DFT results

Crystal & Symmetry & Functional & Result \\
\hline
RaLa2CoS5 & I4/mcm & DFT-r2SCAN & average on-site plus induced spin moment μ_s per Co 3 μ_B \\
Bi4MnS7 & C2/m & DFT-r2SCAN & average on-site plus induced spin moment μ_s per Mn 5 μ_B \\
CaNiF4 & C2/c & r²SCAN+U & average on-site plus induced spin moment μ_s per Ni 2 μ_B \\
KSrCrO4 & Pnma & r²SCAN+U & average on-site plus induced spin moment μ_s per Cr 1 μ_B \\
Y5V2O12 & C2/m & r²SCAN+U & average on-site plus induced spin moment μ_s per V 0.50 μ_B \\
Na3MnIn3Br8 & R-3m & r²SCAN+U+rVV10 & average on-site plus induced spin moment μ_s per Mn 5 μ_B \\
Y2Ru3Ge & R-3m & DFT-r2SCAN & average on-site plus induced spin moment μ_s per Ru 0.68 μ_B \\
LaCuZnFeO6 & Pc & r²SCAN+U & average on-site plus induced spin moment μ_s per Fe 4 μ_B \\
Ni2VSe4 & P-42m & DFT-r2SCAN & average on-site plus induced spin moment μ_s per Ni 1.39 μ_B \\
MoMnP & P-62m & DFT-r2SCAN & average on-site plus induced spin moment μ_s per Mn 2.96 μ_B \\
CaCoN & P42/mmc & DFT-r2SCAN & average on-site plus induced spin moment μ_s per Co 1.37 μ_B \\
Hf4Co & I4/m & DFT-r2SCAN & average on-site plus induced spin moment μ_s per Co 1.45 μ_B \\
Ag4BiF10 & I4/m & DFT-r2SCAN & average on-site plus induced spin moment μ_s per Ag 0.75 μ_B \\
Ti4NiGa3 & Pmm2 & DFT-r2SCAN & average on-site plus induced spin moment μ_s per Ni 0.34 μ_B \\
C14H14MnN2O5S2 & C2/c & r²SCAN+rVV10 & average on-site plus induced spin moment μ_s per Mn 5 μ_B \\
BiAlRuO6 & P42nm & DFT-r2SCAN & average on-site plus induced spin moment μ_s per Ru 2 μ_B \\
CoSb2O3Cl2 & P-1 & r²SCAN+U+rVV10 & average on-site plus induced spin moment μ_s per Co 3 μ_B \\
Rb2GdYSe4 & P-3m1 & r²SCAN+rVV10 & average on-site plus induced spin moment μ_s per Gd 7 μ_B \\
CaFeGe2O6 & C2/c & r²SCAN+U & average on-site plus induced spin moment μ_s per Fe 4 μ_B \\
Sr2Mn(BO3)2 & C2/m & r²SCAN+U & average on-site plus induced spin moment μ_s per Mn 5 μ_B \\
V4Cr3Al & P4/mmm & DFT-r2SCAN & average on-site plus induced spin moment μ_s per V 1.01 μ_B \\
Pb2MnF11 & Ibam & DFT-r2SCAN & average on-site plus induced spin moment μ_s per Mn 4 μ_B \\
A-site-ordered perovskite SmCu3Mn4O12 & - & DFT-r2SCAN & average on-site plus induced spin moment μ_s per Mn 2.49 μ_B \\
TiCoPdZn & P4mm & DFT-r2SCAN & average on-site plus induced spin moment μ_s per Co 1.01 μ_B \\
Ba2PtInO6 & Fm-3m & DFT-r2SCAN & average on-site plus induced spin moment μ_s per Pt 0.99 μ_B \\
FrCoAlF6 & Imma & r²SCAN+U & average on-site plus induced spin moment μ_s per Co 3 μ_B \\
FeCl2F & Pnna & r²SCAN+U & average on-site plus induced spin moment μ_s per Fe 5 μ_B \\
NaNiF3 (sodium nickel fluoride) & Cmcm & r²SCAN+U & average on-site plus induced spin moment μ_s per Ni 2 μ_B \\